Simulation summary

r²SCAN+D4 run on fcc Ca (Fm-3m) finished: net moment = 0.00 μB per atom
HSE run on Pb2OsO5(OH) (Cm) finished: theoretical least direct gap = 1.42 eV
r²SCAN+U run on TlNiRu2O8 (C2/m) finished: plasma frequency = 0.86 eV, rms Fermi velocity = 1.38 ×10⁵ m/s, resistivity times mean free path = 100 ×10⁻¹⁶ Ω m², lowest plasma frequency = 0.56 eV, highest plasma frequency = 0.97 eV, resistivity times mean free path along best axis = 81.0 ×10⁻¹⁶ Ω m²
GFN1-xTB (tight binding) run on Ge₅Si₄C (Imm2) finished: density of states within about 0.4 eV of the Fermi level = 0.102 states/eV per atom
TM run on SbTeO (I4/mmm) finished: density of states within about 0.2 eV of the Fermi level = 0.167 states/eV per atom
HSE run on Cd₂PbCs₃Br₉ (P3̄m1) finished: theoretical least direct gap = 3.15 eV, theoretical band gap with spin-orbit coupling = 2.06 eV, theoretical least direct gap with spin-orbit coupling = 2.88 eV
r²SCAN run on MgCuAu4Zn2 (R-3m) finished: elastic constant (C11) = 190 GPa, elastic constant (C12) = 108 GPa, elastic constant (C13) = 85.7 GPa, elastic constant (C33) = 204 GPa, elastic constant (C44) = 20.1 GPa, elastic constant (C14) = -22.5 GPa
r²SCAN+rVV10 run on CdMgTe₂ (P4̄m2) finished: volume = 34.0 Å³ per atom
r²SCAN run on Au₂Pd₈As (P4/mmm) finished: permittivity at 633 nm (ε1) = -6.4, permittivity at 633 nm (ε2) = 19
r²SCAN run on Y2Ni3PtSi4 (P-4m2) finished: net spin moment (with spin-orbit coupling) = 0.56 μB per formula unit
HSE06 + spin-orbit coupling run on CdHgTe₂ (Cm) finished: undoped Seebeck coefficient (300 K) = -637 μV/K, undoped Seebeck coefficient (600 K) = -320 μV/K, undoped Seebeck coefficient (900 K) = -214 μV/K
r²SCAN+rVV10 run on LuOBr (P4/nmm), at 600 K finished: lattice thermal conductivity (a) = 3.8 W/(m K), lattice thermal conductivity (b) = 3.8 W/(m K)